Calculated properties

1. La2Pd in Pnma: r2SCAN meta-GGA DOS at the Fermi level 1.04 per eV per atom